formula & symmetry & functional & mean electron mass [m_e] \\
\hline
NaBrCl$_2$ & R$\bar{3}$m & WC & 0.86 \\
PtSiS & Pca2$_1$ & DFT-PBEsol & 0.28 \\
Fe$_4$Ta$_2$O$_9$ & Cc & r2SCAN+U & 4.40 \\
U6O11 & Cm & r2SCAN+U & 7.20 \\
Ag2Ge4O9 & Pca21 & DFT-r2SCAN & 0.31 \\
CuCr$_2$O$_4$H & P$\bar{6}$m2 & r2SCAN+U & 1.60 \\
La4O4SeS2 & Amm2 & DFT-r2SCAN & 0.46 \\
BaMnCl6 & C2/c & r2SCAN+U+rVV10 & 1.60 \\
ZnCO$_3$ & Pnma & DFT-r2SCAN & 1.50 \\
LiAlOS & Pmc2$_1$ & DFT-r2SCAN & 0.41 \\
C7H8N2 & I-4 & r2SCAN+rVV10 & 6.80 \\
yavapaiite-type SrGeP$_2$O$_8$ & C2/m & DFT-r2SCAN & 0.63 \\